formula, space group, functional, result
Y2IrPdIn4, "Amm2, No. 38", DFT (r2SCAN), unit cell volume 350.4 Å³; number of atoms in the cell 16; volume per atom 21.90 Å³
InS, "Pnnm, No. 58", DFT (r2SCAN), unit cell volume (Z = 4) 198.8 Å³; volume per atom 24.84 Å³
Hf2MoRu3Si3, Amm2, PET-OMAD-S (machine-learned potential), unit cell volume 265.6 Å³; number of atoms in the cell 18; volume per atom 14.75 Å³
B20 RuGe, "P213, No. 198", r2SCAN+rVV10, unit cell volume (Z = 4) 113.2 Å³; volume per atom 14.15 Å³
CdTl4Sb4Se, "R3m, No. 160", DFT (r2SCAN), unit cell volume (hexagonal axes) 1077 Å³; number of formula units Z 3
MgInGaS4, "P4122, No. 91", DFT (r2SCAN), unit cell volume (Z = 4) 575.1 Å³
LiCrBr4, I-4, AM05, unit cell volume 366.3 Å³; number of atoms in the cell 12
HfZr3SiC2, Cmcm, DFT-PBEsol, unit cell volume (28 atoms) 436.5 Å³; volume per atom 15.59 Å³